Calculated properties

When cubic scandium dodecaboride (100)/rhombohedral antimony(0001) is calculated with r2SCAN+rVV10, the ideal work of separation is 0.966 J/m², the shortest interatomic distance across the interface is 2.21 Å and the contact potential difference Φ(ScB12) − Φ(Sb) is 0.779 eV. We ran r2SCAN+rVV10 on P6/mmm ThIr5(0001) on P21 Te2O5(001) (remark: this method failed a lab check: work of separation) and found that its ideal work of separation is 2.00 J/m². When Pm-3m TmMg(110) on I-42d AgInSe2(101) is calculated with r2SCAN+rVV10 (remark: this method failed a lab check: work of separation), the ideal work of separation is 2.19 J/m². When F-43m ZnSe(110) on P-43m Cu3NbSe4(110) is calculated with r2SCAN+rVV10, the ideal work of separation is 0.670 J/m², the shortest interatomic distance across the interface is 2.32 Å and the dipole-induced potential shift at the interface is 0.179 eV. We ran r2SCAN+rVV10 on fcc platinum(110)/pyrite-type palladium diantimonide (110), coincidence cell 2 and found that its ideal work of separation is 3.37 J/m², its shortest interatomic distance across the interface is 2.53 Å and its contact potential difference Φ(Pt) − Φ(PdSb2) is 0.873 eV. We ran r2SCAN+rVV10 on 2L-MnPSe3 (remark: this method failed a lab check: work of separation) and found that its W_sep is 0.256 J/m². When cubic lead telluride (100)/titanium dioxide (100) (P4_2/mnm) is calculated with r2SCAN+rVV10, the ideal work of separation is 0.474 J/m², the shortest interatomic distance across the interface is 2.60 Å and the dipole-induced potential shift at the interface is -0.615 eV. When AlB2-type yttrium disilicide (10-11)/rhombohedral bismuth ferrite (11-20) is calculated with r2SCAN+rVV10 (remark: this method failed a lab check: work of separation), the ideal work of separation is 2.01 J/m².